Crystal, Symmetry, Functional, Result
La-Y-Ni-Cu compound LaYNiCu, No. 216, DFT (r2SCAN), unscreened free-electron (Drude) plasma energy 4.59 eV; first (lowest) plasmon energy 11.85 eV; solar absorptance αs (opaque) 42 %; fraction of daylight transmitted by a 10-nm-thick film 33 %; average interband dielectric loss factor ε″ over the 800–2500 nm band 25
W-Cr-Fe compound W2Cr3Fe, No. 166, DFT (r2SCAN), unscreened free-electron (Drude) plasma energy 3.59 eV; unscreened plasma energy (minimum over polarisation directions) 2.92 eV; solar absorptance αs (opaque) 38 %; fraction of daylight transmitted by a 10-nm-thick film 12 %; hyperbolic spectral bandwidth Δ(ħω) 0.00 eV; average interband dielectric loss factor ε″ over the 800–2500 nm band 51
TiNbCo2, P4/mmm, DFT (r2SCAN), unscreened free-electron (Drude) plasma energy 4.25 eV; unscreened plasma energy (minimum over polarisation directions) 4.03 eV; first (lowest) plasmon energy 16.25 eV; solar absorptance αs (opaque) 46 %; fraction of daylight transmitted by a 10-nm-thick film 21 %; hyperbolic spectral bandwidth Δ(ħω) 0.00 eV
La-Ir-Au-Sn compound LaIrAuSn2, No. 129, DFT (r2SCAN), unscreened free-electron (Drude) plasma energy 4.56 eV; unscreened plasma energy (minimum over polarisation directions) 3.25 eV; first (lowest) plasmon energy 13.51 eV; quasi-static Q_LSPR (−ε1/ε2) at 633 nm 0.12; solar absorptance αs (opaque) 43 %; fraction of daylight transmitted by a 10-nm-thick film 34 %
Rh-Ir-Pt compound RhIrPt6, No. 123, DFT (r2SCAN), unscreened free-electron (Drude) plasma energy 7.22 eV; unscreened plasma energy (minimum over polarisation directions) 6.76 eV; quasi-static Q_LSPR (−ε1/ε2) at 633 nm 1.1; solar absorptance αs (opaque) 18 %; fraction of daylight transmitted by a 10-nm-thick film 15 %; hyperbolic spectral bandwidth Δ(ħω) 0.00 eV
Pd7ZnSb2As2, No. 139, DFT (r2SCAN), unscreened free-electron (Drude) plasma energy 4.36 eV; unscreened plasma energy (minimum over polarisation directions) 2.72 eV; quasi-static Q_LSPR (−ε1/ε2) at 633 nm 0.63; solar absorptance αs (opaque) 32 %; fraction of daylight transmitted by a 10-nm-thick film 24 %; hyperbolic spectral bandwidth Δ(ħω) 0.00 eV
Ca-Zn-Ga-Al compound Ca2Zn4Ga3Al, No. 115, DFT (r2SCAN), unscreened free-electron (Drude) plasma energy 6.02 eV; unscreened plasma energy (minimum over polarisation directions) 5.62 eV; first (lowest) plasmon energy 13.13 eV; solar absorptance αs (opaque) 38 %; fraction of daylight transmitted by a 10-nm-thick film 21 %; hyperbolic spectral bandwidth Δ(ħω) 0.00 eV
iridium aluminum germanide IrAl6Ge2, No. 189, DFT (r2SCAN), unscreened free-electron (Drude) plasma energy 5.11 eV; unscreened plasma energy (minimum over polarisation directions) 4.08 eV; first (lowest) plasmon energy 17.90 eV; solar absorptance αs (opaque) 40 %; fraction of daylight transmitted by a 10-nm-thick film 10 %; hyperbolic spectral bandwidth Δ(ħω) 0.00 eV
TlMn3S6, P-3m1, r2SCAN+rVV10, unscreened free-electron (Drude) plasma energy 2.46 eV; unscreened plasma energy (minimum over polarisation directions) 1.32 eV; first (lowest) plasmon energy 6.85 eV; solar absorptance αs (opaque) 57 %; fraction of daylight transmitted by a 10-nm-thick film 36 %; hyperbolic spectral bandwidth Δ(ħω) 0.00 eV
La-Mg-Pd-Au compound La3Mg3PdAu2, No. 189, DFT (r2SCAN), unscreened free-electron (Drude) plasma energy 3.58 eV; unscreened plasma energy (minimum over polarisation directions) 3.36 eV; first (lowest) plasmon energy 11.24 eV; quasi-static Q_LSPR (−ε1/ε2) at 633 nm 0.49; solar absorptance αs (opaque) 37 %; fraction of daylight transmitted by a 10-nm-thick film 33 %
EuCo2P2, I4/mmm, DFT (r2SCAN), unscreened free-electron (Drude) plasma energy 3.91 eV; unscreened plasma energy (minimum over polarisation directions) 3.50 eV; first (lowest) plasmon energy 17.32 eV; solar absorptance αs (opaque) 46 %; fraction of daylight transmitted by a 10-nm-thick film 34 %; hyperbolic spectral bandwidth Δ(ħω) 0.00 eV
TiCo4Si2, P42/mnm, DFT (r2SCAN), unscreened free-electron (Drude) plasma energy 3.02 eV; first (lowest) plasmon energy 19.24 eV; solar absorptance αs (opaque) 41 %; fraction of daylight transmitted by a 10-nm-thick film 17 %; hyperbolic spectral bandwidth Δ(ħω) 0.00 eV; average interband dielectric loss factor ε″ over the 800–2500 nm band 39
La-Cu-Ga compound LaCu6Ga4, No. 187, DFT (r2SCAN), unscreened free-electron (Drude) plasma energy 5.15 eV; unscreened plasma energy (minimum over polarisation directions) 4.72 eV; first (lowest) plasmon energy 14.03 eV; quasi-static Q_LSPR (−ε1/ε2) at 633 nm 0.74; solar absorptance αs (opaque) 32 %; fraction of daylight transmitted by a 10-nm-thick film 30 %
Ni2GaSi3, C2221, DFT (r2SCAN), unscreened free-electron (Drude) plasma energy 4.79 eV; unscreened plasma energy (minimum over polarisation directions) 3.52 eV; first (lowest) plasmon energy 19.23 eV; solar absorptance αs (opaque) 46 %; fraction of daylight transmitted by a 10-nm-thick film 23 %; hyperbolic spectral bandwidth Δ(ħω) 0.00 eV
Mg-Au-Al compound MgAu2Al2, No. 59, DFT (r2SCAN), unscreened free-electron (Drude) plasma energy 6.62 eV; unscreened plasma energy (minimum over polarisation directions) 4.94 eV; first (lowest) plasmon energy 14.38 eV; quasi-static Q_LSPR (−ε1/ε2) at 633 nm 0.33; solar absorptance αs (opaque) 33 %; fraction of daylight transmitted by a 10-nm-thick film 25 %
CsCl-type rhodium aluminide, -, DFT (r2SCAN), unscreened free-electron (Drude) plasma energy 4.98 eV; first (lowest) plasmon energy 19.94 eV; solar absorptance αs (opaque) 48 %; fraction of daylight transmitted by a 10-nm-thick film 33 %; average interband dielectric loss factor ε″ over the 800–2500 nm band 19